First-principles data

Within HSE06+D3, Ti2GeC MAX phase is found to have an isotropic shear modulus of 138 GPa, an isotropic Young's modulus of 334 GPa, an isotropic Poisson's ratio of 0.213, an elastic constant C11 of 356 GPa, an elastic constant C12 of 96.9 GPa and an elastic constant C13 of 120 GPa.